{"formula": "orthorhombic Ga3InP3Sb", "sg": "Pmm2", "case": "neutral Ga self-interstitial, 32-atom supercell", "xc": "TM", "calculated energy of the lowest unoccupied state relative to the highest occupied state [eV]": 0.000}
{"formula": "tetragonal GeSi2", "sg": "P-4m2", "case": "neutral vacant Si site (site 3 of 5), 48-atom supercell", "xc": "HSE06", "calculated energy of the lowest unoccupied state relative to the highest occupied state [eV]": 0.000}
{"formula": "In2Ga4PSb5", "sg": "P3m1", "xc": "HSE06", "calculated energy of the lowest unoccupied state relative to the highest occupied state [eV]": 0.094}
{"formula": "cubic Mo3W", "sg": "Fm-3m", "case": "substitutional Re impurity at the Mo site (next to 8 Mo), 1 out of 24", "xc": "r2SCAN", "calculated energy of the lowest unoccupied state relative to the highest occupied state [eV]": 0.000}